We ran r2SCAN on Pt2RuY3 [P4/mmm, No. 123] and found that its cell volume is 123.2 Å³, its number of formula units Z is 1 and its volume per atom is 20.54 Å³. When CuAu-ordered AlInAs2 is calculated with HSE06+D3, the cell volume is 98.08 Å³, the number of formula units Z is 1 and the volume per atom is 24.52 Å³. When NbNi2BO6 [Pnma, No. 62] is calculated with r2SCAN+U, the cell volume is 391.6 Å³ and the number of formula units Z is 4. We ran LAK on AuCu [Pm-3m] and found that its cell volume (Z = 1) is 31.38 Å³ and its volume per atom is 15.69 Å³. We ran MACE-MPA-0 (machine-learned potential) on LaYCu2In6 [Amm2] and found that its cell volume is 476.2 Å³, its number of atoms in the cell is 20 and its volume per atom is 23.81 Å³. When IrBa2O6 [Fm-3m, No. 225] is calculated with PBEsol, the cell volume (Z = 4) is 527.3 Å³. We ran rSCAN on MgZrRuAg [P4mm] and found that its cell volume (Z = 1) is 71.65 Å³ and its volume per atom is 17.91 Å³. When YRu2 [P63/mmc] is calculated with PBE, the cell volume (Z = 4) is 214.6 Å³ and the volume per atom is 17.88 Å³. We ran LDA on SnZn2Li6Pt6Ge [Fmm2, No. 42] and found that its cell volume is 891.9 Å³ and its number of formula units Z is 4. When TiSi2O6 [P4_32_12, No. 96] is calculated with r2SCAN, the cell volume (36 atoms) is 608.8 Å³. We ran PBE on SnMgK2F6 [C2/m, No. 12] and found that its cell volume (Z = 2) is 324.7 Å³. We ran rev-vdW-DF2 on Mo3WS6Se2 [Imm2, No. 44] and found that its cell volume is 445.4 Å³ and its number of atoms in the cell is 24. We ran PET-OMat-S (machine-learned potential) on Ni6IrCoGe4Si4 [Pm, No. 6] and found that its cell volume (16 atoms) is 210.7 Å³. We ran r2SCAN on AgIr2As2Cl [I4/mmm, No. 139] and found that its cell volume (12 atoms) is 256.4 Å³. We ran PBE+D3(BJ) on GeSiBi2Cl2 [Pmm2, No. 25] and found that its cell volume (6 atoms) is 181.5 Å³ and its volume per atom is 30.25 Å³. We ran LAK on ScInRb2S4 [P-3m1, No. 164] and found that its cell volume is 202.9 Å³ and its number of atoms in the cell is 8. We ran r2SCAN+rVV10 on Sn8Ir [P-62m, No. 189] and found that its cell volume (9 atoms) is 227.8 Å³. We ran r2SCAN+rVV10 on karelianite (V2O3) and found that its cell volume (hexagonal axes, 30 atoms) is 299.4 Å³ and its volume per atom is 9.981 Å³. We ran r2SCAN on rhombohedral KIO3 and found that its cell volume (hexagonal axes, Z = 3) is 268.2 Å³ and its volume per atom is 17.88 Å³. When Gd4CO4 [R-3m, No. 166] is calculated with r2SCAN, the cell volume (hexagonal axes) is 408.0 Å³, the number of formula units Z is 3 and the volume per atom is 15.11 Å³. We ran r2SCAN on IrBiSr2O6 [C2/m, No. 12] and found that its cell volume (20 atoms) is 286.8 Å³. When NbLaSr2O6 [P4/mmm, No. 123] is calculated with PBEsol, the cell volume is 157.8 Å³ and the number of formula units Z is 1. When PbSnGa2Se2 [R3m, No. 160] is calculated with rVV10 (remark: doubtful: the cells may differ in a second way, such as a distortion that only some of them made, so their differences needn't come from the stated change), the cell volume (hexagonal axes, 18 atoms) is 497.1 Å³. We ran r2SCAN on MgZn3S4 [P-43m] and found that its cell volume is 162.6 Å³ and its number of atoms in the cell is 8. When SnCs2Cl4I2 [I4/mmm, No. 139] is calculated with MACE-MPA-0 (machine-learned potential), the cell volume (Z = 2) is 705.3 Å³. We ran HSE06 on HfPbO3 [P2_1/m, No. 11] and found that its cell volume is 151.1 Å³ and its number of atoms in the cell is 10. We ran r2SCAN on Ti4YN5 [R-3m, No. 166] and found that its cell volume (hexagonal axes) is 309.6 Å³, its number of atoms in the cell is 30 and its volume per atom is 10.32 Å³. We ran SevenNet-0 (machine-learned potential) on CoMo3 [Pm-3n, No. 223] and found that its cell volume is 118.5 Å³ and its number of atoms in the cell is 8. When VMgCa2O4 [Cmmm, No. 65] is calculated with HSE06 (remark: not the ground state), the cell volume (16 atoms) is 189.2 Å³. When Cu2Nb [P6/mmm, No. 191] is calculated with r2SCAN, the cell volume is 40.63 Å³ and the number of formula units Z is 1. When Ti2Hf3Ta3Si8 [Pmm2, No. 25] is calculated with PBE, the cell volume (16 atoms) is 263.1 Å³. When PbAl2GaLa2 [P-6m2, No. 187] is calculated with PET-MAD-S 1.6 (machine-learned potential), the cell volume is 155.3 Å³ and the number of atoms in the cell is 6.